Computed values

According to r2SCAN meta-GGA, the Ba-Mg-Zn-Al compound BaMgZn$_{2}$Al (I4mm) has an optical reflectivity R at 450 nm of 53 %, an optical reflectivity R at 550 nm of 60 %, an optical reflectivity R at 633 nm of 68 % and an optical reflectivity R at 650 nm of 67 %. According to r2SCAN meta-GGA, the Rh-Pt-Sn compound RhPt$_{6}$Sn (P4/mmm) has an unscreened plasma frequency of 3.62 eV, a v$_{F}$,rms of 2.96 ×10⁵ m/s, a ρ$_{0λ}$ product of 12.9 ×10⁻¹⁶ Ω m², a lowest plasma frequency ω$_{p}$ of 2.81 eV, a largest intraband plasma frequency of 3.96 eV and a resistivity–mean free path product along the best axis of 11.1 ×10⁻¹⁶ Ω m².